Simulation summary

[a constant relaxation time in r2SCAN with spin-orbit coupling] TiSe5 (space group Cmcm), temperature: 300: S (undoped, T = 300 K) = -11 uV/K